{"formula": "molybdenum phosphide (MoP)", "sg": "I4_1md", "xc": "DFT-r2SCAN", "ωp [eV]": 4.59, "RMS Fermi velocity [×10⁵ m/s]": 4.35, "product of resistivity and mean free path [×10⁻¹⁶ Ω m²]": 11.1, "minimum plasma frequency [eV]": 4.44, "largest principal value of ωp [eV]": 4.86, "resistivity scaling figure of merit ρλ for the best axis [×10⁻¹⁶ Ω m²]": 9.45}
{"formula": "Sr7Au5", "sg": "C2/m", "xc": "DFT-r2SCAN", "ωp [eV]": 2.40, "RMS Fermi velocity [×10⁵ m/s]": 3.96, "product of resistivity and mean free path [×10⁻¹⁶ Ω m²]": 36.6, "minimum plasma frequency [eV]": 2.26, "largest principal value of ωp [eV]": 2.53, "resistivity scaling figure of merit ρλ for the best axis [×10⁻¹⁶ Ω m²]": 33.0}
{"formula": "SrCo3Ga2", "sg": "P6/mmm", "xc": "DFT-r2SCAN", "ωp [eV]": 4.07, "RMS Fermi velocity [×10⁵ m/s]": 4.04, "product of resistivity and mean free path [×10⁻¹⁶ Ω m²]": 16.5, "minimum plasma frequency [eV]": 3.62, "largest principal value of ωp [eV]": 4.86, "resistivity scaling figure of merit ρλ for the best axis [×10⁻¹⁶ Ω m²]": 15.8}
{"formula": "V4MnFe3", "sg": "P4/mmm", "xc": "DFT-r2SCAN", "ωp [eV]": 4.00, "RMS Fermi velocity [×10⁵ m/s]": 3.87, "product of resistivity and mean free path [×10⁻¹⁶ Ω m²]": 13.0, "minimum plasma frequency [eV]": 2.95, "largest principal value of ωp [eV]": 4.43, "resistivity scaling figure of merit ρλ for the best axis [×10⁻¹⁶ Ω m²]": 10.9}
{"formula": "Ba4SnTeBr2", "sg": "P2/m", "xc": "r2SCAN+rVV10", "ωp [eV]": 0.62, "RMS Fermi velocity [×10⁵ m/s]": 2.00, "product of resistivity and mean free path [×10⁻¹⁶ Ω m²]": 279, "minimum plasma frequency [eV]": 0.50, "largest principal value of ωp [eV]": 0.79, "resistivity scaling figure of merit ρλ for the best axis [×10⁻¹⁶ Ω m²]": 168}
{"formula": "Mg3Ag2Ga2", "sg": "Immm", "xc": "DFT-r2SCAN", "ωp [eV]": 6.29, "RMS Fermi velocity [×10⁵ m/s]": 10.2, "product of resistivity and mean free path [×10⁻¹⁶ Ω m²]": 13.6, "minimum plasma frequency [eV]": 5.31, "largest principal value of ωp [eV]": 7.20, "resistivity scaling figure of merit ρλ for the best axis [×10⁻¹⁶ Ω m²]": 11.0}
{"formula": "ScZr", "sg": "Pnma", "xc": "DFT-r2SCAN", "ωp [eV]": 2.69, "RMS Fermi velocity [×10⁵ m/s]": 2.51, "product of resistivity and mean free path [×10⁻¹⁶ Ω m²]": 18.9, "minimum plasma frequency [eV]": 2.13, "largest principal value of ωp [eV]": 3.23, "resistivity scaling figure of merit ρλ for the best axis [×10⁻¹⁶ Ω m²]": 13.8}
{"formula": "HfRuRhZn", "sg": "Pmmm", "xc": "DFT-r2SCAN", "ωp [eV]": 4.60, "RMS Fermi velocity [×10⁵ m/s]": 5.30, "product of resistivity and mean free path [×10⁻¹⁶ Ω m²]": 13.1, "minimum plasma frequency [eV]": 4.24, "largest principal value of ωp [eV]": 4.89, "resistivity scaling figure of merit ρλ for the best axis [×10⁻¹⁶ Ω m²]": 11.1}
{"formula": "Co2NiGe2", "sg": "Pmma", "xc": "DFT-r2SCAN", "ωp [eV]": 4.12, "RMS Fermi velocity [×10⁵ m/s]": 4.21, "product of resistivity and mean free path [×10⁻¹⁶ Ω m²]": 12.7, "minimum plasma frequency [eV]": 2.50, "largest principal value of ωp [eV]": 6.14, "resistivity scaling figure of merit ρλ for the best axis [×10⁻¹⁶ Ω m²]": 6.08}
{"formula": "LaPdPtGa", "sg": "P-6m2", "xc": "DFT-r2SCAN", "ωp [eV]": 4.65, "RMS Fermi velocity [×10⁵ m/s]": 6.28, "product of resistivity and mean free path [×10⁻¹⁶ Ω m²]": 15.3, "minimum plasma frequency [eV]": 3.61, "largest principal value of ωp [eV]": 5.08, "resistivity scaling figure of merit ρλ for the best axis [×10⁻¹⁶ Ω m²]": 13.1}
{"formula": "Sr3Pt7Au2", "sg": "R-3m", "xc": "DFT-r2SCAN", "ωp [eV]": 3.15, "RMS Fermi velocity [×10⁵ m/s]": 3.61, "product of resistivity and mean free path [×10⁻¹⁶ Ω m²]": 19.5, "minimum plasma frequency [eV]": 2.82, "largest principal value of ωp [eV]": 3.30, "resistivity scaling figure of merit ρλ for the best axis [×10⁻¹⁶ Ω m²]": 18.6}
{"formula": "EuBiVO5", "sg": "P-1", "xc": "DFT-r2SCAN", "ωp [eV]": 0.29, "RMS Fermi velocity [×10⁵ m/s]": 0.42, "product of resistivity and mean free path [×10⁻¹⁶ Ω m²]": 317, "minimum plasma frequency [eV]": 0.20, "largest principal value of ωp [eV]": 0.40, "resistivity scaling figure of merit ρλ for the best axis [×10⁻¹⁶ Ω m²]": 201}